Simulation summary

Nb-Ag-Au compound NbAg2Au2 [No. 8] by DFT-r2SCAN → mean distance from Au to its 12 nearest neighbours 2.907 Å, mean distance from Ag to its 12 nearest neighbours 2.910 Å